Calculated properties

When CuLa<sub>4</sub>Mn<sub>3</sub>O<sub>12</sub> (#2) is calculated with r2SCAN+U, the cell volume is 238.0 Å³ and the number of formula units Z is 1. When tetragonal lanthanum vanadate is calculated with PBEsol, the unit cell volume (24 atoms) is 358.3 Å³. When Cr<sub>2</sub>Se<sub>6</sub>Tl<sub>3</sub>U (#12) is calculated with r2SCAN+rVV10, the conventional cell volume (Z = 2) is 605.5 Å³. We ran SevenNet-l3i5 (machine-learned potential) on GaO<sub>8</sub>V<sub>3</sub> (#8) and found that its cell volume V (Z = 2) is 285.6 Å³. We ran LDA on Al<sub>3</sub>As<sub>7</sub>Ga<sub>4</sub> (#160) and found that its unit-cell volume (hexagonal axes) is 935.0 Å³, its number of atoms in the cell is 42 and its volume per atom is 22.26 Å³. When BiLa<sub>2</sub>Sb<sub>3</sub> (#39) is calculated with PBEsol, the unit cell volume (24 atoms) is 719.5 Å³ and the volume per atom is 29.98 Å³. When PbSe<sub>2</sub> (lead diselenide) (#205) is calculated with r2SCAN, the cell volume V (Z = 4) is 377.6 Å³ and the volume per atom is 31.47 Å³. When Mo<sub>10</sub>W (#12) is calculated with PET-OMat-S (machine-learned potential), the volume of the unit cell (Z = 2) is 348.1 Å³ and the volume per atom is 15.82 Å³. When CsBi2 (Fd-3m) is calculated with r2SCAN, the cell volume (Z = 8) is 928.9 Å³. When PbZnS2 (R-3m) is calculated with PBEsol, the cell volume V (hexagonal axes) is 244.2 Å³ and the number of atoms in the cell is 12. When Br<sub>2</sub>Cl<sub>2</sub>GeNa<sub>2</sub> (#65) is calculated with LDA, the volume of the unit cell (14 atoms) is 342.2 Å³. When Au<sub>5</sub>Pd<sub>4</sub>Y (#12) is calculated with r2SCAN, the cell volume (Z = 2) is 346.8 Å³ and the volume per atom is 17.34 Å³. We ran PET-MAD (a learned potential that was trained on r2SCAN), at its own relaxed structure and not DFT's on β-MgMoO4 (C2/m) and found that its cell volume (48 atoms) is 642.2 Å³ and its volume per atom is 13.38 Å³. When NaI (Fm-3m) is calculated with MACE-MPA-0 (machine-learned potential), the unit cell volume (8 atoms) is 279.0 Å³. We ran PBEsol on As<sub>3</sub>TaW (#12) and found that its unit cell volume (20 atoms) is 354.7 Å³. We ran r2SCAN on Li24MgZn7P4 (P3m1) and found that its cell volume V (36 atoms) is 514.8 Å³. We ran r2SCAN+rVV10 on AgIn<sub>4</sub>Ni (#123) and found that its cell volume V (Z = 1) is 127.3 Å³ and its volume per atom is 21.21 Å³. We ran PBEsol on CdS<sub>3</sub>SeZn<sub>3</sub> (#8) and found that its unit cell volume is 341.6 Å³ and its number of formula units Z is 2. We ran LAK on NZr<sub>2</sub> (#58) and found that its unit-cell volume (Z = 2) is 100.0 Å³. We ran r2SCAN+rVV10 on I<sub>6</sub>PtTl<sub>2</sub> (#128) and found that its unit cell volume is 646.0 Å³ and its number of atoms in the cell is 18. We ran SevenNet-0 (machine-learned potential) on Au<sub>2</sub>CoSn (#225) (remark: not the ground state) and found that its unit-cell volume is 291.2 Å³ and its number of atoms in the cell is 16. We ran HSE06 on Mg3HgS2SeTe (Cm) and found that its unit-cell volume is 429.9 Å³ and its number of atoms in the cell is 16. When CaGa<sub>4</sub>O<sub>8</sub>Sr (#44) is calculated with r2SCAN, the cell volume is 378.8 Å³ and the number of formula units Z is 2. We ran r2SCAN on AlAuNb (#107) and found that its unit cell volume is 99.36 Å³ and its number of atoms in the cell is 6. When CdCo<sub>2</sub>MgO<sub>4</sub> (#6) is calculated with r2SCAN (remark: not the ground state), the conventional cell volume is 102.7 Å³, the number of formula units Z is 1 and the volume per atom is 12.84 Å³. When AlCuIr (#216) is calculated with PBEsol, the volume of the unit cell is 178.9 Å³ and the number of atoms in the cell is 12. We ran PBEsol+D3(BJ) on Ga<sub>2</sub>NSb (#115) and found that its volume of the unit cell (Z = 1) is 73.88 Å³ and its volume per atom is 18.47 Å³. We ran LDA on SrHfO<sub>3</sub> (strontium hafnate) (#167) and found that its volume of the unit cell (hexagonal axes) is 393.7 Å³ and its number of atoms in the cell is 30. We ran PBEsol on Ag<sub>2</sub>SiTe<sub>3</sub> (#8) and found that its unit cell volume (Z = 4) is 711.4 Å³. We ran r2SCAN on Ni<sub>2</sub>S<sub>3</sub>Tl (#166) and found that its cell volume V (hexagonal axes, Z = 6) is 703.4 Å³. When MgNa<sub>2</sub>Sn (#194) is calculated with PBE+D3(BJ) (remark: doubtful: the cell isn't fully relaxed), the unit cell volume (Z = 2) is 216.6 Å³. When IrRhTaZn (#119) is calculated with PBEsol, the volume of the unit cell is 115.8 Å³ and the number of atoms in the cell is 8.